r2SCAN with HSE06's shift run on a-As0.2Sb0.22Se0.26S0.32 (remark: a learned potential made the glass; this method failed a lab check: Tauc gap, between like materials) finished: theoretical Tauc gap = 1.598 eV
r2SCAN with HSE06's shift run on a-Ta0.77Ga0.18Nb0.05O2.32 (remark: a learned potential made the glass) finished: theoretical Tauc gap = 4.694 eV, refractive index at 633 nm = 2.029
r2SCAN with HSE06's shift run on a-Al0.79Y0.21O1.5 (remark: a learned potential made the glass) finished: theoretical Tauc gap = 5.801 eV, refractive index at 633 nm = 1.737
r2SCAN with HSE06's shift run on amorphous Bi63W37 oxide (remark: a learned potential made the glass) finished: theoretical Tauc gap = 3.741 eV, refractive index at 633 nm = 2.139
r2SCAN with HSE06's shift run on a-As0.18Se0.43S0.39 (remark: a learned potential made the glass; this method failed a lab check: Tauc gap, between like materials) finished: theoretical Tauc gap = 1.748 eV
r2SCAN with HSE06's shift run on a-Si0.77Zr0.23O2 (remark: a learned potential made the glass) finished: theoretical Tauc gap = 5.985 eV, refractive index at 633 nm = 1.604
r2SCAN with HSE06's shift run on a-SiAlOxNy (Si:Al = 60:40, O:N = 69:31) (remark: a learned potential made the glass) finished: theoretical Tauc gap = 5.347 eV, refractive index at 633 nm = 1.733
r2SCAN with HSE06's shift run on a-HfAlZrOxNy (Hf:Al:Zr = 71:19:10, O:N = 78:22) (remark: a learned potential made the glass) finished: theoretical Tauc gap = 3.849 eV, refractive index at 633 nm = 2.215
r2SCAN with HSE06's shift run on a-SiCaOxNy (Si:Ca = 87:13, O:N = 86:14) (remark: a learned potential made the glass) finished: theoretical Tauc gap = 5.845 eV, refractive index at 633 nm = 1.560
r2SCAN with HSE06's shift run on a-Y0.64Lu0.36O1.5 (remark: a learned potential made the glass) finished: theoretical Tauc gap = 5.180 eV, refractive index at 633 nm = 1.991
r2SCAN with HSE06's shift run on a-Zr0.72Si0.13Ti0.1Al0.05O1.975 (remark: a learned potential made the glass) finished: theoretical Tauc gap = 4.552 eV, refractive index at 633 nm = 2.110
r2SCAN with HSE06's shift run on a-Si0.54Ge0.22Ti0.16B0.08O1.96 (remark: a learned potential made the glass) finished: theoretical Tauc gap = 4.807 eV, refractive index at 633 nm = 1.598